First-principles data

Rh5 Zn1 (space group P4/mmm, #123)
functional: HSE06 hybrid DFT
unit cell volume: 81.18 Å³
number of atoms in the cell: 6
volume per atom: 13.53 Å³

bismuth(III) telluride (Bi2Te3) (space group P63/mmc, #194)
functional: vdW-DF-cx
unit cell volume (Z = 2): 339.9 Å³

N1 Ti2 Zn1 (space group P63/mmc, #194)
functional: r2SCAN+rVV10
volume of the conventional unit cell: 103.2 Å³
number of atoms in the cell: 8

anhydrous zinc sulfate (ZnSO4) (space group F-43m, #216)
functional: DFT (PBE)
cell volume V: 488.6 Å³
number of atoms in the cell: 24

CsPd4Sb2 (space group Cmmm)
functional: r2SCAN+rVV10
unit cell volume (Z = 2): 339.1 Å³

Ta5Te2 (space group I4/mmm)
functional: r2SCAN+D3(BJ)
unit cell volume: 292.6 Å³
number of atoms in the cell: 14

Bi4 Ca3 In2 (space group Pnnm, #58)
functional: r2SCAN+rVV10
cell volume: 581.0 Å³
number of formula units Z: 2

N5 Th4 Ti1 (space group Pmmn, #59)
functional: r2SCAN meta-GGA
cell volume (Z = 2): 316.8 Å³
volume per atom: 15.84 Å³

CoNiSn (space group P63/mmc)
functional: r2SCAN+rVV10
conventional cell volume: 81.84 Å³
number of atoms in the cell: 6

ZnGa2SiAs4 (space group I-42m)
functional: MACE-MPA-0 (machine-learned potential)
volume of the unit cell: 368.1 Å³
number of formula units Z: 2

Ni2 Pb1 Ta1 (space group Fm-3m, #225)
functional: DFT (PBEsol)
volume of the conventional unit cell: 238.3 Å³
number of formula units Z: 4

delafossite LaCuO2 (space group R-3m)
functional: r2SCAN meta-GGA
cell volume (hexagonal axes): 217.1 Å³
number of atoms in the cell: 12